According to r2SCAN, monoclinic Al2In3N3P2 [Cm] has a unit cell volume of 334.1 Å³ and a number of formula units Z of 2.
At the r2SCAN level, orthorhombic GaMnSr2O5 [Cmc21] shows a unit cell volume of 489.2 Å³, a number of formula units Z of 4 and a volume per atom of 13.59 Å³.
At the PBEsol level, trigonal Cu2AsBr [P3m1] shows a unit cell volume (4 atoms) of 78.68 Å³.
According to PET-OMat-S (machine-learned potential), PrPtPdIn [P63mc] has a unit cell volume of 175.3 Å³ and a number of formula units Z of 2.
According to PET-OMAD-S (machine-learned potential), orthorhombic NbTa2Si6 [C222] has a cell volume V of 258.1 Å³ and a number of atoms in the cell of 18.
At the LAK level, tetragonal NbAg2LiSe4 [P-42m] shows a unit cell volume of 253.4 Å³ and a number of atoms in the cell of 8.
According to r2SCAN+rVV10, monoclinic Ag2CsClF2 [P21/m] has a unit cell volume of 271.8 Å³ and a number of formula units Z of 2.
According to LDA, orthorhombic NiGe [Pnma] has a unit cell volume of 101.3 Å³, a number of atoms in the cell of 8 and a volume per atom of 12.67 Å³.
At the MACE-MPA-0 (machine-learned potential) level, triclinic TiGeSi2N4O2 [P1] shows a cell volume V (10 atoms) of 137.2 Å³.
At the PBEsol level, rhombohedral GeSi3C3Sn [R3m] shows a volume of the unit cell (hexagonal axes) of 332.3 Å³ and a number of atoms in the cell of 24.
According to r2SCAN, orthorhombic Ga4Pt5Ca2 [Fmmm] has a unit cell volume (Z = 4) of 828.1 Å³.
At the r2SCAN level, tetragonal ordered Mg0.5Cd0.5SiP2 [I-4] shows a unit cell volume of 336.6 Å³ and a number of atoms in the cell of 16.
At the r2SCAN level, cubic MoAu2O4 [Fd-3m] shows a cell volume of 832.9 Å³, a number of atoms in the cell of 56 and a volume per atom of 14.87 Å³.
According to r2SCAN+rVV10, tetragonal Ca2RbCsP2 [P4mm] has a conventional cell volume of 199.7 Å³, a number of formula units Z of 1 and a volume per atom of 33.29 Å³.
At the PET-MAD-S 1.6 (machine-learned potential) level, monoclinic AlIn2N2As [Cm] shows a cell volume V of 201.4 Å³, a number of formula units Z of 2 and a volume per atom of 16.79 Å³.
At the r2SCAN level, Zn3BeTe4 [I-42m] shows a unit cell volume of 431.5 Å³ and a number of atoms in the cell of 16.
According to PET-OMat-S (machine-learned potential), orthorhombic Pb3SnMn2 [Fmm2] has a volume of the unit cell (Z = 4) of 553.3 Å³.
At the MACE-MPA-0 (machine-learned potential) level, monoclinic FeSc4Te [C2/c] shows a unit cell volume (Z = 4) of 532.5 Å³.
According to PBEsol, HfPbO4 [P-421m] has a volume of the conventional unit cell of 159.7 Å³, a number of atoms in the cell of 12 and a volume per atom of 13.31 Å³.
According to r2SCAN0, B20 MnSi [P213] has a unit-cell volume (Z = 4) of 111.0 Å³.
At the LDA level, rhombohedral AlLaO3 shows a cell volume V (hexagonal axes, Z = 6) of 316.5 Å³.
At the PBEsol level, tetragonal TiCaBaO4 [I4mm] shows a cell volume (14 atoms) of 193.8 Å³.
According to PBE, monoclinic Pb6SeS5 [C2/m] has a conventional cell volume (Z = 2) of 662.3 Å³.
At the r2SCAN+rVV10 level, tetragonal LuLaAs [I4/mmm] shows a unit cell volume (12 atoms) of 314.0 Å³ and a volume per atom of 26.17 Å³.